We ran r2SCAN+rVV10 on MoVP2I2 [P-6m2] and found that its unit-cell volume (Z = 1) is 147.6 Å³ and its volume per atom is 24.60 Å³. We ran HSE06 on orthorhombic BaSrZn4AlSn3 [I2_12_12_1] and found that its unit-cell volume (Z = 4) is 969.6 Å³.